With r²SCAN, we obtain for Rb₂SiTe₃ [C2/m] a net magnetic moment of 0.00 μB per formula unit. Calculations on MoNa₂F₆ [P-31m] with TM yield a total magnetic moment per formula unit of 2.00 μB. With r²SCAN, we obtain for AgNaF₄ [I4/mcm] a magnetic moment of 0.00 μB per formula unit. With r2SCAN+U, we obtain for Tl2VF5 [C2/c] a total spin moment per formula unit of 0.00 μB. Calculations on iodine(I) bromide [Cmcm] with r2SCAN+rVV10 yield a magnetic moment of 0.00 μB per formula unit. With r²SCAN, we obtain for Cs4Al6O11 [C2/m] a total spin moment per formula unit of 0.00 μB. Calculations on Co₃Sr₂BaO₆ [C2] with DFT-LDA (remark: another spin order may be lower) yield a magnetic moment per formula unit of 8.87 μB. With SOGGA, we obtain for Mo₃Se₄ [R-3m] (remark: not the ground state; doubtful: a missing or small moment may come from starting with too little spin, or none) a magnetic moment of 1.72 μB/formula unit. Calculations on BiInAu₃ [P-3m1] with r2SCAN+rVV10 yield a net magnetic moment of 0.00 μB/formula unit. With WC, we obtain for Ru₄Cr₃V [Im-3m] (remark: another spin order may be lower) a total magnetic moment of 6.12 μB/formula unit. Calculations on Pt₂MnSc [P4/mmm] with r²SCAN yield a magnetic moment of 0.00 μB per formula unit. Calculations on IrMoSi [Pnma] with r²SCAN yield a net magnetic moment of 0.00 μB/formula unit.